DFT results

EuHg (Pm-3m) was studied in N12, where its net spin moment equals 3.5 μB/atom. Within DFT (r2SCAN), CoNi6Pd (P4/mmm) is found to have a net spin moment of 0.8 μB/atom.